Computed values

[r2SCAN] ZnMg11Y (space group C2/m): NN Mg–Zn separation = 2.85 Å, nearest-neighbour Mg–Mg distance = 2.86 Å, NN Y–Mg separation = 3.54 Å
[r2SCAN+rVV10 with HSE06 band edges] Ga2TeS4 (space group I4/m), Br on S's site, in the growth that favours it most (remark: further charges may be stable): ΔHf (EF = E_VBM + Eg/2) = 1.74 eV
[r2SCAN] Pd2K4SO5 (space group Cm): average volume per atom = 15.3 Å³/atom
[r2SCAN] TaRu2P (space group Pnma): stiffness matrix element C44 = 135 GPa, stiffness matrix element C55 = 150 GPa, stiffness matrix element C66 = 205 GPa